Crystal; Symmetry; Functional; Result
TaNbRu3Co3; P4mm, #99; DFT-PBEsol; "cell volume 103.9 Å³; number of atoms in the cell 8"
Ra4GeSiSe8; Pmc2_1, #26; r²SCAN+rVV10; "volume of the conventional unit cell 879.8 Å³; number of formula units Z 2"
CaV4O8; R-3m; DFT-PBEsol; "unit cell volume (hexagonal axes) 467.0 Å³; number of formula units Z 3"
EuY3V4O16; C222; DFT-r2SCAN; volume of the unit cell (48 atoms) 645.6 Å³
Ta2O5; Cmmm; DFT (LDA); "unit cell volume 190.5 Å³; number of atoms in the cell 14; volume per atom 13.60 Å³"
CaAgZn; C2/m, #12; DFT-r2SCAN; "unit cell volume 261.6 Å³; number of formula units Z 4; volume per atom 21.80 Å³"
ZnHg4Se2Te3; Cm; DFT-PBEsol; "cell volume 614.6 Å³; number of atoms in the cell 20"
Ca2Ti2SO5; Fmm2, #42; MACE-MPA-0 (machine-learned potential); volume of the conventional unit cell (Z = 4) 576.8 Å³
SrHgIn2Ge; I4mm, #107; rev-vdW-DF2; unit cell volume (Z = 2) 270.2 Å³
Ba4Pt2ZnCuSb4; Imm2, #44; r²SCAN+D3(BJ)-ATM; "volume of the conventional unit cell 710.5 Å³; number of atoms in the cell 24"
Pt3CTe; P-3, #147; r²SCAN+rVV10; "unit-cell volume (40 atoms) 758.8 Å³; volume per atom 18.97 Å³"
SnGeI4; P2/m, #10; rVV10; "volume of the conventional unit cell 235.6 Å³; number of formula units Z 1"
BiSbTe3; C2/m; PET-OMAD-S+D3(BJ) (machine-learned potential); "unit-cell volume 612.2 Å³; number of atoms in the cell 20"
FePb2TaO6; Pmm2, #25; PET-OMat-S (machine-learned potential); volume of the unit cell (Z = 1) 134.0 Å³
Cs2AlH5; P4/mmm; PBEsol+D3(BJ); "unit-cell volume 143.1 Å³; number of atoms in the cell 8"
ferroelectric LiTaO3; -; DFT-PBE; "conventional cell volume (hexagonal axes, 30 atoms) 323.0 Å³; volume per atom 10.77 Å³"